Simulation summary

At the r2SCAN+U level, Ca2Cr2O5 (Ima2) shows a number of 3d electrons per chromium atom in filled states of 4.1, a Cr 3d-band center vs. VBM (occupied states) of -2.90 eV, a number of 2p electrons per oxygen atom in filled states of 5.2 and an O 2p-band center vs. VBM (occupied states) of -3.87 eV.